When rhombohedral Mg4Pd5Bi4 (space group #160) is calculated with r2SCAN, the ħω_p is 4.50 eV, the RMS Fermi velocity is 6.99 ×10⁵ m/s, the product of resistivity and mean free path is 17.6 ×10⁻¹⁶ Ω m², the minimum unscreened plasma frequency is 3.49 eV, the highest plasma frequency ωp in any direction is 4.93 eV and the best-axis ρλ is 14.8 ×10⁻¹⁶ Ω m².
When orthorhombic BaY2O4 (space group #63) (lattice parameters set to BaLa2O4 values) is calculated with HSEsol, the calculated lowest direct bandgap is 4.503 eV.
When orthorhombic ordered In0.5Ga0.5P0.5As0.5 (space group #25) is calculated with PBEsol, the isotropic aggregate VS is 2.693 km s⁻¹ and the Debye temperature ΘD from the average sound velocity is 309.5 K.
When tetragonal Mn2Pt9Sn (space group #123) is calculated with r²SCAN + SOC, the magnetic anisotropy constant K is 1.07 MJ/m³, the magnetocrystalline anisotropy energy is 0.62 meV per magnetic atom, the anisotropy field Ba is 4.5 T, the dimensionless magnetic hardness (κ) is 1.93, the upper bound on (BH)_max is 72 kJ/m³ and the spin part of the magnetisation is 0.60 T.
We ran r²SCAN+rVV10 on monoclinic C12H13IN2O4 (space group #4) and found that its average C Bader charge is 0.30 e, its average H Bader charge is 0.32 e, its average O Bader charge is -1.27 e, its average N Bader charge is -1.36 e and its average I Bader charge is 0.09 e.
When tetragonal NiCu2 (space group #139) ([110] axis strained uniaxially by -0.8%) is calculated with optPBE-vdW (remark: without LO-TO splitting), the maximum zone-center phonon frequency (no LO-TO splitting) is 237 cm^-1.
When Rb3CuI2 (space group Immm) is calculated with PET-MAD-S 1.6 (machine-learned potential), the ΔEf is -1.01 eV/atom.
When C4H8CuN2O6 (space group P21/c) is calculated with r²SCAN+U+rVV10, the antiferromagnetic ordering temperature is 23 K, the magnetic ordering temperature in the mean-field approximation is 55 K, the Weiss temperature is -55 K, the bandwidth of spin-wave excitations is 28 meV and the maximum magnon velocity is 17 km s⁻¹.